At the r2SCAN+rVV10 level, Ag3PbS4 (I-42m) shows a cell volume V of 385.8 Å³ and a number of formula units Z of 2.

According to GGA-PBEsol, vacancy-ordered double perovskite cesium hexaiodotellurate(IV) has a cell volume of 1563 Å³ and a number of atoms in the cell of 36.

At the GGA-PBEsol level, tetragonal Ba2O6TiZr (P4/mmm, no. 123) shows a cell volume of 136.6 Å³, a number of atoms in the cell of 10 and a volume per atom of 13.66 Å³.

According to revTPSS, tetragonal Ba2BeN2 (I4/mmm, no. 139) has a unit cell volume of 203.5 Å³, a number of formula units Z of 2 and a volume per atom of 20.35 Å³.

At the r²SCAN level, BaPdPb6 (I4/m) shows a unit cell volume of 1029 Å³ and a number of formula units Z of 4.

According to r²SCAN, trigonal Al2Fe3Sn (P-3m1, no. 164) (remark: doubtful) has a cell volume (6 atoms) of 82.71 Å³.

At the GGA-PBEsol level, tetragonal Nb3Ni2 (I4/mmm, no. 139) shows a unit-cell volume of 145.7 Å³ and a number of formula units Z of 2.

According to r²SCAN, KAcNb2O7 (Cc) has a conventional cell volume of 608.1 Å³ and a number of formula units Z of 4.

At the GGA-PBE level, monoclinic Al4CeRu5 (C2/m, no. 12) shows a cell volume of 592.4 Å³ and a number of atoms in the cell of 40.

At the LDA level, trigonal SSr3Te2 (P-3m1, no. 164) shows a unit cell volume (Z = 1) of 188.8 Å³.

At the rVV10 level, monoclinic As3BiCl4Te4 (Cm, no. 8) shows a unit cell volume of 699.7 Å³, a number of formula units Z of 2 and a volume per atom of 29.15 Å³.

At the PBE+D3(BJ) level, rhombohedral ReS2Se2Ta (R3m, no. 160) shows a unit cell volume (hexagonal axes, Z = 3) of 336.8 Å³.

At the r²SCAN level, orthorhombic La4PdRh3 (Pmm2, no. 25) shows a unit cell volume of 192.3 Å³ and a number of formula units Z of 1.

At the GGA-PBEsol level, hexagonal In3V4 (P6/mmm, no. 191) (remark: not the ground state; doubtful) shows a unit cell volume (Z = 1) of 119.0 Å³ and a volume per atom of 16.99 Å³.

At the PET-MAD-S 1.6 (machine-learned potential) level, ZrSi5C6 (P-4m2) shows a cell volume (12 atoms) of 135.0 Å³ and a volume per atom of 11.25 Å³.

According to r2SCAN+rVV10, monoclinic strontium gallium tantalate (C2/m, no. 12) has a unit cell volume (Z = 2) of 243.2 Å³.

At the PET-OMAD-S (machine-learned potential) level, monoclinic AsN2PSr4Zn2 (Pm, no. 6) shows a conventional cell volume of 215.7 Å³ and a number of formula units Z of 1.

According to vdW-DF2, B2 ruthenium monoaluminide has a unit cell volume (Z = 1) of 28.56 Å³.

At the PET-OMat-S (machine-learned potential) level, tetragonal Mo2N2SiV (P4mm, no. 99) shows a unit cell volume (6 atoms) of 68.31 Å³ and a volume per atom of 11.38 Å³.

At the r²SCAN level, SrCaCuO3 (Imm2) shows a unit cell volume of 161.6 Å³ and a number of formula units Z of 2.

At the PBE+U level, Ba6Ti5MnO18 (P3m1) shows a unit cell volume of 405.9 Å³, a number of formula units Z of 1 and a volume per atom of 13.53 Å³.

According to PET-MAD-S 1.6+D3(BJ) (machine-learned potential), monoclinic AlAs2In7P6 (C2, no. 5) has a cell volume V of 808.3 Å³ and a number of formula units Z of 2.

According to rigid-ion Morse (force field), orthorhombic CoO4SiZn (Imma, no. 74) has a cell volume (28 atoms) of 276.8 Å³.

At the GGA-PBEsol level, monoclinic Cs2MgSTe2Zn (Cm, no. 8) shows a volume of the unit cell of 476.5 Å³ and a number of formula units Z of 2.

According to r²SCAN, triclinic stannic pyrophosphate (P-1, no. 2) has a unit cell volume (20 atoms) of 271.2 Å³ and a volume per atom of 13.56 Å³.

According to GGA-PBEsol, AgInZrTe3 (P21/m) has a volume of the unit cell (12 atoms) of 335.8 Å³.

According to r²SCAN, Al3BO6 (Pnma) has a cell volume V (Z = 4) of 330.0 Å³.

At the r²SCAN level, zinc-blende Si0.5Ge0.5 (F-43m, no. 216) shows a cell volume V (8 atoms) of 170.3 Å³ and a volume per atom of 21.29 Å³.

At the HSEsol level, orthorhombic As2Ba2Cd (Cmc21, no. 36) shows a unit cell volume (20 atoms) of 632.4 Å³ and a volume per atom of 31.62 Å³.

At the PET-OMat-S (machine-learned potential) level, rhombohedral InPdSn (R3m, no. 160) shows a conventional cell volume (hexagonal axes) of 199.2 Å³ and a number of atoms in the cell of 9.

According to GGA-PBEsol, cubic Sc4Si3 (I-43d, no. 220) has a volume of the unit cell of 530.8 Å³, a number of formula units Z of 4 and a volume per atom of 18.96 Å³.

At the GGA-PBE level, tetragonal tungsten silicide (I4/mmm, no. 139) shows a unit-cell volume of 82.02 Å³ and a number of atoms in the cell of 6.